Simulation summary

PBEsol+DMFT run on hexagonal ZrMoS2Te2 [P-6m2] finished: electronic heat capacity coefficient γ = 10.428 mJ/(mol K²)
PBEsol+DMFT run on Heusler TiFe2Ga finished: electronic heat capacity coefficient γ = 22.740 mJ/(mol K²)
PBEsol+DMFT run on Mn4AlC2As [P-6m2] finished: electronic heat capacity coefficient γ = 99.92 mJ/(mol K²)
PBEsol+DMFT run on FeGaGe [F-43m] finished: electronic heat capacity coefficient γ = 8.736 mJ/(mol K²)
PBEsol+DMFT run on rhombohedral Co5PdNi2 [R3m], 15 GPa finished: electronic heat capacity coefficient γ = 91.84 mJ/(mol K²)
PBEsol+DMFT run on Cu3Au-type Pd3Sn, +0.75% biaxial strain parallel to (111) finished: electronic heat capacity coefficient γ = 1.500 mJ/(mol K²)
PBEsol+DMFT run on tetragonal NiSn2 [I4/mcm] finished: electronic heat capacity coefficient γ = 3.552 mJ/(mol K²)
PBEsol+DMFT run on monoclinic chromium diarsenide (CrAs2) [C2/m] finished: electronic heat capacity coefficient γ = 4.668 mJ/(mol K²)
PBEsol+DMFT run on tetragonal Ru2Pt2NiAl5(110) surface [P4/mmm], film 4.3 angstroms in thickness finished: electronic heat capacity coefficient γ = 14.38 mJ/(mol K²)
PBEsol+DMFT run on monoclinic Cu3Pd3In2SnSb [Pm] finished: electronic heat capacity coefficient γ = 6.63 mJ/(mol K²)
PBEsol+DMFT run on tetragonal V6ZnHgN [I4/mmm] finished: electronic heat capacity coefficient γ = 23.364 mJ/(mol K²)
PBEsol+DMFT run on rhombohedral NbSn2S3Se3 [R3], 4 GPa finished: electronic heat capacity coefficient γ = 4.905 mJ/(mol K²)
PBEsol+DMFT run on tetragonal LaVGeN [P4/nmm], in the LaNiGeN lattice finished: electronic heat capacity coefficient γ = 6.340 mJ/(mol K²)
PBEsol+DMFT run on hexagonal ZrMnGaC [P-6m2] finished: electronic heat capacity coefficient γ = 15.976 mJ/(mol K²)
PBEsol+DMFT run on Ti2V2C3N [R-3m] finished: electronic heat capacity coefficient γ = 10.440 mJ/(mol K²)
PBEsol+DMFT run on Ru5CoNi2 [I4/mmm], at 16 GPa finished: electronic heat capacity coefficient γ = 52.696 mJ/(mol K²)
PBEsol+DMFT run on Mg2Sc2Co [I4/mmm], at 4 GPa finished: electronic heat capacity coefficient γ = 12.085 mJ/(mol K²)
PBEsol+DMFT run on La3CoGa3Ge2 [P-62m], (10-10) surface, 12.4 Å film finished: electronic heat capacity coefficient γ = 15.264 mJ/(mol K²)
PBEsol+DMFT run on monoclinic Ni8As2P [C2/m], -0.8% biaxial strain parallel to (001) finished: electronic heat capacity coefficient γ = 14.05 mJ/(mol K²)
PBEsol+DMFT run on trigonal CoAg [P3m1], in the CoCu lattice finished: electronic heat capacity coefficient γ = 12.416 mJ/(mol K²)
PBEsol+DMFT run on hexagonal MoTaS4 [P-6m2], uniaxially strained by -1% along [0001] finished: electronic heat capacity coefficient γ = 5.928 mJ/(mol K²)
PBEsol+DMFT run on tetragonal CaFeSn3 [I4mm] finished: electronic heat capacity coefficient γ = 19.875 mJ/(mol K²)
PBEsol+DMFT run on Co3AuSn2, (10-10)-cut slab, ~11 Å thick, indexed on the ordered crystal's axes, outermost Sn replaced by Si finished: electronic heat capacity coefficient γ = 53.724 mJ/(mol K²)
PBEsol+DMFT run on monoclinic VFeMo6B8 [Cm] finished: electronic heat capacity coefficient γ = 36.35 mJ/(mol K²)